SmPt2B (space group P6222) / DFT-PBE / unit-cell volume (Z = 3) 204.1 Å³ / volume per atom 17.01 Å³
Ag2Si (space group P4/nmm) / vdW-DF3-opt1 / unit-cell volume (6 atoms) 102.3 Å³ / volume per atom 17.06 Å³
Rb3Ho2I9 (space group P63/m) / r2SCAN+rVV10 / unit-cell volume (28 atoms) 1597 Å³
BiNiO2F (space group Cm) / r2SCAN+rVV10 / unit-cell volume (20 atoms) 254.0 Å³
Ba2BiInS5 (space group Cmc21) / r2SCAN+rVV10 / unit-cell volume (Z = 4) 978.1 Å³ / volume per atom 27.17 Å³
Ga3AlP3Sb (space group R3m) / HISS+SOC / unit-cell volume (hexagonal axes) 528.9 Å³ / number of formula units Z 3
Cu5Sn (space group R32) / DFT-PBEsol / unit-cell volume (hexagonal axes) 233.2 Å³ / number of atoms in the cell 18
Sr2HfTiO6 (space group I4/m) / SevenNet-l3i5+D3(BJ) (machine-learned potential) / unit-cell volume 256.6 Å³ / number of formula units Z 2 / volume per atom 12.83 Å³
InGaC3N6 (space group R3c) / DFT-PBEsol / unit-cell volume (hexagonal axes) 840.4 Å³ / number of atoms in the cell 66
stannite CuMn2InSe4 / SevenNet-0 (machine-learned potential) / unit-cell volume 410.3 Å³ / number of formula units Z 2
YHfSb (space group P4/nmm) / TM / unit-cell volume (Z = 2) 146.3 Å³
Ge2SnN4 (space group Pm) / DFT-r2SCAN / unit-cell volume (14 atoms) 193.4 Å³ / volume per atom 13.81 Å³
cesium lead chloride (space group R-3c) / DFT-r2SCAN / unit-cell volume (hexagonal axes, 30 atoms) 1072 Å³
MoRu (space group P-6m2) / DFT-PBEsol / unit-cell volume 28.62 Å³ / number of formula units Z 1
C4H7N3Te2 (space group P21/c) / rVV10 (remark: doubtful: the cells may differ in a second way, such as a distortion that only some of them made, so their differences needn't come from the stated change) / unit-cell volume (Z = 4) 841.4 Å³
HfZrSi2C4 (space group P3m1) / DFT-PBEsol / unit-cell volume 104.5 Å³ / number of formula units Z 1
B3N2Sb (space group P-4m2) / DFT-PBEsol / unit-cell volume 112.9 Å³ / number of formula units Z 2 / volume per atom 9.405 Å³
V2RhS4Se2 (space group P3m1) / r2SCAN+rVV10 / unit-cell volume 171.2 Å³ / number of atoms in the cell 9 / volume per atom 19.02 Å³
BaSr2Nb6F20 (space group C2/c) / DFT-PBEsol / unit-cell volume (116 atoms) 1907 Å³
Sc5Hf6N12 (space group C2/m) / DFT-r2SCAN / unit-cell volume 549.7 Å³ / number of atoms in the cell 46
ScTiZr6 (space group P-6m2) / BEEF-vdW / unit-cell volume 181.4 Å³ / number of formula units Z 1
Ga2TeS2 (space group Cc) / r2SCAN+rVV10 / unit-cell volume 484.4 Å³ / number of formula units Z 4
Sc3SnO (space group Pm-3m) / DFT-PBEsol / unit-cell volume (Z = 1) 84.76 Å³
Mo3Al2Cu3 (space group P-4m2) / r2SCAN+SOC / unit-cell volume (8 atoms) 111.5 Å³ / volume per atom 13.94 Å³
Y2Ti3O9 (space group Pnma) / DFT-r2SCAN / unit-cell volume (56 atoms) 656.3 Å³ / volume per atom 11.72 Å³
antifluorite Mg2Ge (space group Fm-3m) / PW91 / unit-cell volume 268.2 Å³ / number of atoms in the cell 12
calcite-type scandium borate / PET-OMat-S (machine-learned potential) / unit-cell volume (hexagonal axes) 308.3 Å³ / number of atoms in the cell 30
CsHg4As3 (space group P4/mmm) / revPBE / unit-cell volume 225.9 Å³ / number of formula units Z 1
ScInI6 (space group P-31m) / DFT-r2SCAN / unit-cell volume 344.5 Å³ / number of atoms in the cell 8
Sr3Bi2O8 (space group R-3m) / DFT-r2SCAN / unit-cell volume (hexagonal axes, 39 atoms) 658.4 Å³
Ga5N2As3 (space group R3m) / DFT-PBEsol / unit-cell volume (hexagonal axes, 30 atoms) 536.5 Å³ / volume per atom 17.88 Å³
TiSiSb (space group P4/nmm) / r2SCAN+D3(BJ)-ATM / unit-cell volume 106.1 Å³ / number of formula units Z 2